First-principles data

DFT (r2SCAN) gives RuSeS [Fdd2, no. 43] an electric field gradient V_zz at Ru of -5.18 ×10²¹ V/m², an EFG asymmetry (Ru) of 0.91, an unsigned quadrupole coupling constant (QCC) of Ru of 57.6 MHz, a highest zero-field quadrupole resonance frequency of the Ru nuclei of 15.5 MHz, an electric field gradient V_zz at Se of 30.1 ×10²¹ V/m² and an EFG asymmetry (Se) of 0.28. r2SCAN+rVV10 gives Cs2Li2HfTe4 [C222] an electric field gradient V_zz at Cs of -2.97 ×10²¹ V/m², an EFG asymmetry (Cs) of 0.70, an unsigned quadrupole coupling constant (QCC) of Cs of 0.246 MHz, a highest zero-field quadrupole resonance frequency of the Cs nuclei of 0.050 MHz, an electric field gradient V_zz at Hf of 1.60 ×10²¹ V/m² and an EFG asymmetry (Hf) of 0.16.